crystal  space group  theory  r2SCAN product λ⟨ω²⟩ of EPC constant and mean square phonon frequency [meV²]  logarithmic average phonon frequency ω$_{log}$ in r2SCAN [meV]
ZnTi$_{4}$N$_{2}$  Cmcm, orthorhombic  r²SCAN  325  30.0